Computed values

1. Mo<sub>4</sub>Co<sub>4</sub>GeSi<sub>3</sub> [C2], point defect Ga<sub>Si</sub> (site 1 of 2), 1/9 substitution: MACE-MPA-0 (machine-learned potential) substitutional energy 0.88 eV
2. ZnWO4 [P2/c], As substituting for O (2-fold site), 1 in 16: r²SCAN substitutional energy 6.26 eV
3. aluminum diboride (AlB<sub>2</sub>) [P6/mmm], point defect Sn<sub>Al</sub>, 1/8 substitution: HSE substitutional energy 3.83 eV
4. Sr3BSbO3 [P63/mmc], Bi substituting for Sb, 1 in 6: GGA-PBEsol substitutional energy 0.33 eV
5. Mg<sub>3</sub>RhAg intermetallic [C2/c], point defect Cd<sub>Mg</sub> (next to 2 Ag, 9 Mg and 3 Rh), 1/18 substitution: r²SCAN substitutional energy 0.16 eV
6. magnesium orthosilicate (Mg<sub>2</sub>SiO<sub>4</sub>) [Cmc2<sub>1</sub>], point defect Ca<sub>Mg</sub> (4-fold site), 1/12 substitution: GGA-PBEsol substitutional energy -0.43 eV
7. indium gallium aluminum arsenide In<sub>3</sub>Ga<sub>3</sub>Al<sub>2</sub>As<sub>8</sub> [Cm], point defect Er<sub>Al</sub> (site 1 of 2), 1/6 substitution: GGA-PBEsol substitutional energy -0.32 eV
8. WMo3Se6Te2 [Pmm2], Sb substituting for Te, 1 in 4: rev-vdW-DF2 (remark: doubtful: the cell isn't fully relaxed) substitutional energy 1.20 eV
9. aluminum germanide Al<sub>6</sub>Ge<sub>5</sub> [R-3c], point defect Mo<sub>Al</sub>, 1/24 substitution: HSE (remark: doubtful: it includes the strain energy of another functional's geometry) substitutional energy 2.42 eV
10. LaZn3N3 [P63/mmc], Cu substituting for Zn (4-fold site), 1 in 18: r²SCAN substitutional energy 1.69 eV
11. rock-salt CdS [Fm-3m], Sr substituting for Cd, 1 in 16: MACE-MPA-0 (machine-learned potential) substitutional energy -3.13 eV
12. Hf2Ru6B [Fm-3m], Cl substituting for B, 1 in 4: r2SCAN+D3(BJ)-ATM (remark: doubtful) substitutional energy 2.23 eV
13. gold cobalt sulfide AuCoS<sub>2</sub> [P6<sub>3</sub>/mmc], point defect Ir<sub>Co</sub>, 1/8 substitution: mBEEF (remark: doubtful: it includes the strain energy of another functional's geometry) substitutional energy 0.67 eV
14. InAlP2 [Cm], As substituting for P (site 1 of 6), 1 in 18: HSE substitutional energy 0.12 eV
15. monoclinic Cu<sub>2</sub>SiS<sub>3</sub>, point defect Fe<sub>Si</sub>, 1/6 substitution: GGA-PBEsol substitutional energy 0.92 eV
16. CoNi7Ge4 [Pm], Ag substituting for Ni (site 2 of 7), 1 in 14: AM05 (remark: doubtful: it includes the strain energy of another functional's geometry) substitutional energy 1.69 eV